Computed values

* Ba3ScSn2O9 (P-3m1): r2SCAN meta-GGA J_s 0.054 T, spin polarization ratio at the Fermi level -91 %
* BaHgSe2 (Pmc21), La on Ba's site, site 2a at 0 0.1 0: r²SCAN+rVV10 with HSE06 band edges (remark: further charges may be stable) (+/0) thermodynamic transition level above the valence band edge 1.54 eV, (+/0) thermodynamic transition level below the conduction band edge 0.02 eV
* SrPt2 (Fd-3m): r2SCAN meta-GGA bulk modulus B_0 131 GPa
* Ta2MoSe4Te2 (P3m1), -1.2% uniaxial strain along [11-20]: optB88-vdW calculated band-gap energy 0.00 eV
* antiperovskite Mg3BiN, Mg vacancy: HSE06 hybrid DFT (0/−) thermodynamic transition level above the valence band edge 0.00 eV, (0/−) thermodynamic transition level below the conduction band edge 1.26 eV, (−/2−) thermodynamic transition level above the valence band edge 0.03 eV, (−/2−) thermodynamic transition level below the conduction band edge 1.23 eV
* H2FePO5 (C2/c), N dopant on an O site (next to 2 H), x_N = 10%: GGA-PBEsol (remark: not the ground state) total spin magnetic moment of the cell 8.957 μ_B, max. atomic spin moment m_s 3.537 μ_B
* Fm-3m Ar (111) on P4_2/mnm MgF2 (100), lattice match 2: r²SCAN+rVV10 work of separation 0.124 J/m2, closest atomic contact across the interface 3.33 Å, interface dipole -0.135 eV
* LaInAlGe2 (P3m1): MS0 density of states N(E) averaged over approximately E_F ± 0.2 eV 0.371 states/eV per atom
* ZnSc2VO6 (P1): r²SCAN+U and HSE06 (remark: signs depend on the cell's orientation) piezoelectric strain tensor component d31 0.5 pC/N, piezoelectric strain tensor component d32 -5.3 pC/N, piezoelectric strain tensor component d33 -11.6 pC/N, piezoelectric strain tensor component d34 9.3 pC/N, piezoelectric strain tensor component d35 -10.2 pC/N, piezoelectric strain tensor component d36 -2.6 pC/N
* YAgSe2 (P-3m1): r2SCAN meta-GGA electron effective mass m_n* (density of states) 2.4 m₀, effective conduction band density of states (300 K) 9.3e+19 cm⁻³, energy offset of the second conduction band from the first 1.42 eV, effective hole mass 0.46 m₀, valence-band density-of-states effective mass 0.87 m₀, effective valence band density of states (300 K) 2e+19 cm⁻³
* CaLaZn (I4mm), uniaxial strain ε = +1.6% along [100]: r²SCAN+rVV10 density of states N(E) averaged over approximately E_F ± 0.2 eV 0.885 states/eV per atom, mean magnitude of the group velocity on the Fermi surface 2.752 10⁵ m/s
* Pb2Sb2O7 (Ima2), electrons: r²SCAN with spin–orbit coupling S at carrier concentration 1e+18 cm⁻³ and T = 900 K -666 μV/K, S at carrier concentration 1e+19 cm⁻³ and T = 900 K -468 μV/K, S at carrier concentration 1e+20 cm⁻³ and T = 900 K -274 μV/K, S at carrier concentration 1e+21 cm⁻³ and T = 900 K -102 μV/K